Q: What does r2SCAN meta-GGA give for Li₄Ge [I4/m, #87]?
A: The magnetic moment per formula unit is 0.00 μB.

Task: estimate the r2SCAN meta-GGA result for Ru₃Ag₂Co₃ [P3m1, #156] (remark: not the ground state).
Answer: magnetic moment per formula unit 7.05 μB

Q: What does DFT (PBEsol) give for GaMnNi₂ [I4/mmm, #139]?
A: The magnetic moment per formula unit is 4.02 μB.

Q: What does r2SCAN+U give for NpUMn₂O₈ [Cmmm, #65]?
A: The magnetic moment per formula unit is 11.00 μB.

Task: estimate the DFT-LDA result for Pt₃Pd₃Fe₂ [Fmmm, #69] (remark: not the ground state).
Answer: magnetic moment per formula unit 8.26 μB

Q: What does r2SCAN meta-GGA give for TiYO₃Br [C2/m, #12]?
A: The magnetic moment per formula unit is 0.00 μB.

Q: What does vdW-DF-cx give for cubic potassium fluorosilicate?
A: The magnetic moment per formula unit is 0.00 μB.

Task: estimate the PBE+U result for Ta₆FePb₂O₁₈ [Cm, #8] (remark: another spin order may be lower).
Answer: magnetic moment per formula unit 4.00 μB

Task: estimate the r2SCAN+U result for Cu₆PbO₈ [Fm3̄m, #225].
Answer: magnetic moment per formula unit 0.00 μB

Q: What does r2SCAN meta-GGA give for La₂GeSi₂ [Cmcm, #63] (remark: the magnetic order is undecided)?
A: The magnetic moment per formula unit is 0.41 μB.

Task: estimate the r2SCAN meta-GGA result for Sr2NiFeO6 [P4/mmm].
Answer: magnetic moment per formula unit 4.05 μB

Task: estimate the r2SCAN meta-GGA result for CdNi₇ [Fm3̄m, #225] (remark: doubtful; another spin order may be lower).
Answer: magnetic moment per formula unit 4.29 μB